First-principles data

* monoclinic TiNb₂Te₂Se₄ (Cm, No. 8): HSE size of the largest magnetic moment inside any niobium atomic sphere 0.63 μB
* Rb2IrTe3O12 (C2/m): HSE size of the largest magnetic moment inside any iridium atomic sphere 0.50 μB
* trigonal YFePoO₆ (P3̄1c, No. 163): HSE size of the largest magnetic moment inside any iron atomic sphere 4.06 μB
* monoclinic Fe₂ZrI₈ (C2/m, No. 12): HSE size of the largest magnetic moment inside any iron atomic sphere 3.56 μB
* monoclinic Zn₂VWO₆ (P2₁/c, No. 14): HSE size of the largest magnetic moment inside any vanadium atomic sphere 1.55 μB, size of the largest magnetic moment inside any tungsten atomic sphere 0.41 μB
* monoclinic CsCaMnCl₆ (C2, No. 5): HSE size of the largest magnetic moment inside any manganese atomic sphere 3.75 μB
* NiRhO4 (P2/m): HSE size of the largest magnetic moment inside any nickel atomic sphere 0.83 μB, size of the largest magnetic moment inside any rhodium atomic sphere 0.71 μB, size of the largest magnetic moment inside any oxygen atomic sphere 0.26 μB
* monoclinic Ag₃PbCl₈ (Cm, No. 8): HSE size of the largest magnetic moment inside any silver atomic sphere 0.36 μB, size of the largest magnetic moment inside any chlorine atomic sphere 0.29 μB
* tetragonal SrPd₂F₁₁ (I4/mcm, No. 140): HSE size of the largest magnetic moment inside any palladium atomic sphere 0.20 μB, size of the largest magnetic moment inside any fluorine atomic sphere 0.11 μB
* monoclinic Ag₂CoTi₂S₆ (C2/m, No. 12): HSE size of the largest magnetic moment inside any titanium atomic sphere 0.41 μB
* CrTa2O5N (Pc): HSE size of the largest magnetic moment inside any chromium atomic sphere 2.47 μB
* monoclinic LiAg₄Cl₇ (Cm, No. 8): HSE size of the largest magnetic moment inside any silver atomic sphere 0.25 μB, size of the largest magnetic moment inside any chlorine atomic sphere 0.20 μB
* hexagonal AuTiS₂ (P6₃/mmc, No. 194): HSE size of the largest magnetic moment inside any titanium atomic sphere 0.69 μB
* rhombohedral Nb₂MoSe₄S₂ (R3m, No. 160): HSE size of the largest magnetic moment inside any niobium atomic sphere 0.55 μB
* monoclinic CoF₃ (C2/c, No. 15): HSE size of the largest magnetic moment inside any cobalt atomic sphere 3.18 μB [experimental value: CoF3 (R-3c): ordered moment = 4.4 μB (for Co, 4.2 K)]
* tetragonal HfTaVO₆ (P4₂nm, No. 102): HSE size of the largest magnetic moment inside any vanadium atomic sphere 1.56 μB
* monoclinic HgMnBr₃ (C2/m, No. 12): HSE size of the largest magnetic moment inside any manganese atomic sphere 4.52 μB
* monoclinic Co₄(C₂O₄)(PO₄)₂·2H₂O (P2₁/c, No. 14): HSE size of the largest magnetic moment inside any cobalt atomic sphere 2.61 μB
* orthorhombic NiMn₃Cl₈ (C222, No. 21): HSE size of the largest magnetic moment inside any manganese atomic sphere 4.49 μB, size of the largest magnetic moment inside any nickel atomic sphere 1.70 μB
* trigonal RbInCrBr₆ (P312, No. 149): HSE size of the largest magnetic moment inside any chromium atomic sphere 2.86 μB, size of the largest magnetic moment inside any indium atomic sphere 0.32 μB
* monoclinic Ag₂SbF₈ (C2/m, No. 12): HSE size of the largest magnetic moment inside any silver atomic sphere 0.32 μB, size of the largest magnetic moment inside any fluorine atomic sphere 0.16 μB
* triclinic CaMn₂Cm₂Ti₂O₁₂ (P1, No. 1): HSE largest absolute local magnetic moment on Cm (within atomic spheres) 6.45 μB, size of the largest magnetic moment inside any manganese atomic sphere 2.57 μB
* tetragonal SrRh₂F₁₁ (I4/mcm, No. 140): HSE size of the largest magnetic moment inside any rhodium atomic sphere 0.86 μB, size of the largest magnetic moment inside any fluorine atomic sphere 0.16 μB
* monoclinic Ti₂Se₃ (P2₁/m, No. 11): HSE size of the largest magnetic moment inside any titanium atomic sphere 0.73 μB
* monoclinic Li₄FeCr₃O₈ (C2/m, No. 12): HSE size of the largest magnetic moment inside any iron atomic sphere 4.01 μB, size of the largest magnetic moment inside any chromium atomic sphere 2.46 μB, size of the largest magnetic moment inside any oxygen atomic sphere 0.11 μB
* rhombohedral P₃Te₂O₁₂ (R3̄, No. 148): HSE size of the largest magnetic moment inside any tellurium atomic sphere 0.15 μB
* triclinic CsRbFeCl₄ (P1̄, No. 2): HSE size of the largest magnetic moment inside any iron atomic sphere 3.47 μB
* monoclinic BaCuOsO₅ (C2/c, No. 15): HSE size of the largest magnetic moment inside any osmium atomic sphere 0.79 μB, size of the largest magnetic moment inside any copper atomic sphere 0.65 μB
* K2MnBr2Cl2 (Immm): HSE size of the largest magnetic moment inside any manganese atomic sphere 4.44 μB
* monoclinic Li₄(O₂)₃ (Cc, No. 9): HSE size of the largest magnetic moment inside any oxygen atomic sphere 0.32 μB
* tetragonal Tl₂VCl₄ (I4/mmm, No. 139): HSE size of the largest magnetic moment inside any vanadium atomic sphere 2.46 μB
* monoclinic RbMnIBr₂ (P2₁/m, No. 11): HSE size of the largest magnetic moment inside any manganese atomic sphere 4.42 μB